Computed values

1. tetragonal Co2CrNPd (#123): PET-OMat-S (machine-learned potential) volume of the conventional unit cell (5 atoms) 55.32 Å³
2. ordered Hf0.5Zr0.5O2 (#31): r²SCAN-L volume of the conventional unit cell 119.9 Å³, number of atoms in the cell 12, volume per atom 9.995 Å³
3. rhombohedral Mo4W3 (#160): PET-OMAD-S (machine-learned potential) volume of the conventional unit cell (hexagonal axes) 325.4 Å³, number of atoms in the cell 21
4. cubic Co2FeTl (#225): SevenNet-l3i5 (machine-learned potential) volume of the conventional unit cell 221.2 Å³, number of atoms in the cell 16
5. MgTaN2 (R-3m): HSE06 volume of the conventional unit cell (hexagonal axes, 12 atoms) 123.6 Å³, volume per atom 10.30 Å³
6. rhombohedral Br6CeNa3 (#146): r²SCAN+U volume of the conventional unit cell (hexagonal axes, 30 atoms) 965.1 Å³
7. LiAlH (P4/mmm): r²SCAN+rVV10 volume of the conventional unit cell (9 atoms) 101.6 Å³, volume per atom 11.29 Å³
8. orthorhombic Ga3N2P (#38): r²SCAN+D3(BJ) volume of the conventional unit cell 337.0 Å³, number of formula units Z 4
9. Cs2O (R-3m): HSE06 volume of the conventional unit cell (hexagonal axes, 18 atoms) 678.4 Å³
10. monoclinic Al4GaInP2Sb4 (#8): HSE06 volume of the conventional unit cell 645.4 Å³, number of atoms in the cell 24
11. orthorhombic CoLuSn (#62): r²SCAN volume of the conventional unit cell 238.1 Å³, number of formula units Z 4
12. h-BN (#194): LDA volume of the conventional unit cell 35.02 Å³, number of atoms in the cell 4
13. trigonal Hf2S5TeZr (#156): PBE+D3(BJ) volume of the conventional unit cell (Z = 1) 203.7 Å³
14. monoclinic DyF7Hf (#4): r²SCAN volume of the conventional unit cell 275.0 Å³, number of atoms in the cell 18
15. hexagonal OS3Sb3 (#176): LDA volume of the conventional unit cell 325.4 Å³, number of formula units Z 2, volume per atom 23.24 Å³
16. trigonal CrN4TiW2 (#156): r²SCAN volume of the conventional unit cell (Z = 2) 153.9 Å³, volume per atom 9.617 Å³
17. rhombohedral GdI6Y (#146): r²SCAN+rVV10 volume of the conventional unit cell (hexagonal axes, Z = 3) 1022 Å³
18. triclinic O47RhZr24 (#1): GGA-PBEsol volume of the conventional unit cell (72 atoms) 843.1 Å³, volume per atom 11.71 Å³
19. double perovskite Ba2O6ScTa (#225): r²SCAN volume of the conventional unit cell 558.8 Å³, number of atoms in the cell 40, volume per atom 13.97 Å³
20. tetragonal Hg2P2SeSn (#119): r²SCAN volume of the conventional unit cell (12 atoms) 320.8 Å³
21. AlCr2S4 (Fd-3m): r²SCAN volume of the conventional unit cell (56 atoms) 1013 Å³
22. monoclinic Cd2P3Pb2Sb (#5): GGA-PBEsol volume of the conventional unit cell 456.9 Å³, number of formula units Z 2
23. orthorhombic B4CrTi (#55): r²SCAN volume of the conventional unit cell 201.6 Å³, number of atoms in the cell 24
24. tetragonal CuMgZr2 (#99): r²SCAN volume of the conventional unit cell (Z = 1) 79.69 Å³, volume per atom 19.92 Å³